Computed values

WCoAl (P3112, #151) | EAM (force field) | unit-cell volume 135.8 Å³ | number of atoms in the cell 9